DFT results

With DFT (PBEsol), we obtain for CdTiP$_2$O$_8$ in C2/m, no. 12 a hole mass (harmonic mean over directions) of 2.096 m_e.

Calculations on Sr$_2$Ca$_2$MgCdP$_4$ in Cm, no. 8 (+1% uniaxial strain along [100]) with DFT (r2SCAN) yield a longest distance from Sr to its first shell of neighbours of 3.239 Å and a mean transverse strain of -0.359 %.

With PET-OMat-S (machine-learned potential), we obtain for Zr$_3$MoPt$_2$ in P4/mmm, no. 123 a lowest optical phonon at the zone centre (negative if imaginary) of 56.28 cm⁻¹.

Calculations on Cd$_3$SeS$_2$ in Cmc2$_1$, no. 36 (temperature: 600, bands: hse06, carriers: electrons, doping: 19) with AMSET without the carriers' screening of phonons (r2SCAN's bands fitted to HSE06's, with spin-orbit coupling) yield a Seebeck coefficient with 10¹⁹ electrons per cm³ at 600 K by AMSET of -167 μV/K, a peak power factor with electrons at 600 K by AMSET of 3.5 μW/(cm K²), a peak power factor with electrons at 600 K by AMSET along the best axis of 3.7 μW/(cm K²), a ratio of the best axis's peak power factor with electrons at 600 K by AMSET to the worst axis's at that doping of 1.1 and a peak figure of merit with electrons at 600 K for an assumed lattice of 0.18.

With DFT (r2SCAN), we obtain for CsHg$_2$ in Imma, no. 74 a calculated band gap with spin-orbit coupling of 0.00 eV.

Calculations on SrCoNbO$_5$ in C2/c, no. 15 with r2SCAN+U yield a hole mass (at 3° from the normal to the bc plane) of 2.7 m_e, a hole mass (along b) of 13 m_e and a hole mass (at 3° from c) of 14 m_e.

Calculations on Hf2Fe2Ge2C in C2/m with DFT (r2SCAN) yield an electrons per atom (filled shells, Ge 4p) of 3.1, a band centre from the Fermi level (filled shells, Ge 4p) of -4.22 eV, an electrons per atom (filled shells, C 2p) of 3.4 and a band centre from the Fermi level (filled shells, C 2p) of -4.61 eV.

Calculations on Rb$_2$LiPbBr$_5$ in Cmc2$_1$, no. 36 with r2SCAN+rVV10 shifted to the HSE06 gap yield an onset of direct absorption at 1 per μm of 4.07 eV, a calculated onset above band gap of 0.25 eV, an onset of direct absorption at 10 per μm of 4.89 eV, a direct absorption at 589 nm of 0.00 per μm and an efficiency of an ideal solar cell 0.5 μm thick by direct absorption of 0.0 %.

With DFT (r2SCAN), we obtain for BaBiO(BO$_3$) in C2/m, no. 12 (at 300 K) a frequency below which heat is carried in 100 nm grains (50%) of 49 cm-1 and a frequency below which heat is carried in 100 nm grains (90%) of 234 cm-1.

Calculations on Ba3MgPtO6 in R-3c with DFT (r2SCAN) yield a rms displacement along one axis at 298 K (Ba) of 0.079 Å, a rms displacement along one axis at 298 K (Mg) of 0.079 Å, a rms displacement along one axis at 298 K (Pt) of 0.058 Å and a rms displacement along one axis at 298 K (O) of 0.086 Å.

With PET-OMAD-S (machine-learned potential), we obtain for Hf3Zr3Ta2N2 in Fmmm a shear modulus (Hill average) of 70.47 GPa, a Young's modulus (Hill average) of 183.1 GPa, a Poisson's ratio (Hill average) of 0.299, a longitudinal speed of sound in a polycrystal of 4.628 km/s, a transverse speed of sound in a polycrystal of 2.478 km/s and an elastic Debye temperature of 318.3 K.

Calculations on chalcopyrite ZnSiN$_2$ with DFT (r2SCAN) yield a hydrostatic bulk modulus of 217 GPa.

With DFT (r2SCAN), we obtain for YFeTl$_5$ in I4/mmm, no. 139 a transverse speed of sound in a polycrystal of 1.339 km/s and an elastic Debye temperature of 152.9 K.

With r2SCAN+rVV10, we obtain for C12H24INaO6 in R-3 an elastic constant (C15) of -1.8 GPa.

Calculations on Nb2Ru5 in R-3m with PET-OMAD-S (machine-learned potential) yield an energy of formation of 0.14 eV/atom.

Calculations on MgRuGe$_4$ in I4/mcm, no. 140 with DFT (r2SCAN) yield a unscreened plasma energy of free electrons of 3.36 eV, a least unscreened plasma energy over polarisations of 1.47 eV, a lowest plasmon of 18.25 eV, a sunlight absorbed by an opaque piece of 43 %, a daylight through a 10 nm film of 19 % and a width of hyperbolic range of 0.23 eV.

Calculations on Fm-3m Co(110) on Imma SiB3(010) with r2SCAN+rVV10 (remark: this method failed a lab check: work of separation) yield a work of separation of 3.77 J/m².

With PET-OMAD-S (machine-learned potential), we obtain for Sr2Mg2SiGa in P21/m a volume of 26.0 Å³/atom.

With r2SCAN+rVV10 shifted to the HSE06 gap, we obtain for C14H13NO4S in P21 an onset of direct absorption at 1 per μm of 4.61 eV, a calculated onset above band gap of 0.27 eV, an onset of direct absorption at 10 per μm of 5.01 eV, a direct absorption at 589 nm of 0.00 per μm and an efficiency of an ideal solar cell 0.5 μm thick by direct absorption of 0.0 %.

Calculations on CsAg$_3$Cd$_4$F$_{12}$ in Im$\bar{3}$, no. 204 with DFT (r2SCAN) yield an energy above hull of 39 meV/atom, a cohesive energy of 3.32 eV/atom and a density of 6.02 g/cm³.

With r2SCAN+rVV10, we obtain for a film of orthorhombic LaRh (010) on monoclinic zirconia (111) a shortest distance across of 2.34 Å and an interface dipole of -0.84 eV.

Calculations on BiHfS$_3$ in Pnma, no. 62 with hybrid DFT (HSE06) yield a calculated band gap of 0.00 eV.

With DFT (r2SCAN), we obtain for Sc$_3$IrGa$_3$Sn$_2$ in P$\bar{6}$2m, no. 189 an interband ε2 (3 eV) of 21 and an interband ε2 (5 eV) of 9.7.

With DFT (r2SCAN), we obtain for Hf$_{36}$B in P$\bar{3}$m1, no. 164 (no spin) a volume of 21.9 Å³/atom.